DFT results

Within r2SCAN+SOC, V2Ta3CN4 [P3m1, no. 156] is found to have a unit cell volume of 100.6 Å³ and a number of formula units Z of 1.
Within HSE06, CoCuAu8 intermetallic [Cmmm, no. 65] (remark: not the ground state; doubtful) is found to have a volume of the unit cell (20 atoms) of 332.7 Å³.
the barium gallium nitride Ba3Ga2N4 [Pnna, no. 52] was studied in r2SCAN+rVV10, where its unit cell volume (36 atoms) equals 646.2 Å³ and its volume per atom equals 17.95 Å³.
Ge17P6Te3 [R-3c, no. 167] was studied in r2SCAN+rVV10, where its unit-cell volume (hexagonal axes, 156 atoms) equals 3342 Å³.
the potassium cerium aluminum sulfide KCeAlS4 [P21/m, no. 11] was studied in r2SCAN+rVV10, where its conventional cell volume (Z = 2) equals 346.5 Å³.
Within BLYP, hexagonal titanium diboride is found to have a volume of the unit cell of 26.37 Å³, a number of atoms in the cell of 3 and a volume per atom of 8.790 Å³.
Within PBEsol, the barium zirconium niobium oxide Ba3ZrNb2O9 [P4/mmm, no. 123] is found to have a volume of the unit cell (15 atoms) of 208.0 Å³.
the iridium nickel germanide IrNiGe [Pmn21, no. 31] was studied in r2SCAN, where its cell volume V equals 158.6 Å³, its number of atoms in the cell equals 12 and its volume per atom equals 13.22 Å³.
Within PBEsol, rhombohedral KNbO3 [R3m] is found to have a cell volume (hexagonal axes, 15 atoms) of 192.6 Å³.
Within r2SCAN+rVV10, the gallium aluminum phosphide Ga7AlP8 [F-43m, no. 216] is found to have a unit cell volume of 1288 Å³, a number of atoms in the cell of 64 and a volume per atom of 20.13 Å³.
the praseodymium cobalt germanide PrCoGe2 [Cmcm, no. 63] was studied in r2SCAN, where its conventional cell volume (Z = 4) equals 301.0 Å³.
Within MACE-MPA-0 (machine-learned potential), In2GaAlN4 [Cm] is found to have a cell volume of 214.7 Å³ and a number of atoms in the cell of 16.
Nd2PdGa12 intermetallic [P4/nbm, no. 125] was studied in r2SCAN, where its cell volume equals 570.6 Å³, its number of formula units Z equals 2 and its volume per atom equals 19.02 Å³.
Within r2SCAN, L12 Tl3Y is found to have a unit cell volume of 106.0 Å³, a number of formula units Z of 1 and a volume per atom of 26.51 Å³.
the cobalt gallium germanide Co4GaGe3 [Pmc21, no. 26] was studied in PBE, where its unit cell volume equals 212.8 Å³, its number of atoms in the cell equals 16 and its volume per atom equals 13.30 Å³.
TeP2O6ClF [P3] was studied in SevenNet-0+D3(BJ) (machine-learned potential), where its cell volume V (11 atoms) equals 191.0 Å³.
TiLaO2Se [P4/mmm, no. 123] was studied in PW91, where its conventional cell volume equals 83.16 Å³ and its number of formula units Z equals 1.
Mn3NiP4 [Pm] was studied in r2SCAN, where its unit-cell volume equals 97.44 Å³ and its number of formula units Z equals 1.
Within MACE-MPA-0 (machine-learned potential), Ca2Ni5Zn5 intermetallic [P-3m1, no. 164] is found to have a cell volume of 185.2 Å³ and a number of atoms in the cell of 12.
Within HSE06, Al5GaSbAs5 [P3m1, no. 156] is found to have a unit cell volume of 287.4 Å³, a number of formula units Z of 1 and a volume per atom of 23.95 Å³.
Within r2SCAN+SOC, Sc6Ru5 intermetallic [Immm, no. 71] is found to have a volume of the conventional unit cell of 389.2 Å³, a number of formula units Z of 2 and a volume per atom of 17.69 Å³.
Within PBE+D3(BJ), Al3GaAs3Sb [Ima2, no. 46] is found to have a conventional cell volume of 782.0 Å³, a number of atoms in the cell of 32 and a volume per atom of 24.44 Å³.
Within PET-MAD-S 1.6 (machine-learned potential), Al2Ga2In2PN5 [C2, no. 5] is found to have a unit-cell volume (48 atoms) of 652.8 Å³.
CaThAs2O8 [I-4m2, no. 119] was studied in r2SCAN, where its cell volume (Z = 2) equals 335.0 Å³.
the strontium nickel arsenide SrNi10As6 [Pnma, no. 62] was studied in r2SCAN, where its volume of the conventional unit cell (68 atoms) equals 984.6 Å³.
AlLi5Si2O8 [P21, no. 4] was studied in r2SCAN, where its unit-cell volume (32 atoms) equals 318.4 Å³.
Within CHGNet 0.3.0 (machine-learned potential), the lithium strontium tin sulfide Li2SrSnS4 [I-42m, no. 121] is found to have a cell volume V (16 atoms) of 361.4 Å³ and a volume per atom of 22.59 Å³.
NbTaGe2Si2 [C2/m, no. 12] was studied in PBEsol, where its conventional cell volume (12 atoms) equals 182.1 Å³.
Within PBEsol, ThGa [R-3m] is found to have a cell volume V (hexagonal axes, 6 atoms) of 158.9 Å³.
ScTaGa intermetallic [P4/nmm, no. 129] was studied in TM, where its conventional cell volume (Z = 2) equals 114.4 Å³.
Pt3Zr3Ge2C [I-4m2, no. 119] was studied in LDA, where its volume of the unit cell equals 323.9 Å³ and its number of atoms in the cell equals 18.
tungsten aluminum boride MAB phase was studied in r2SCAN, where its unit cell volume (12 atoms) equals 138.2 Å³.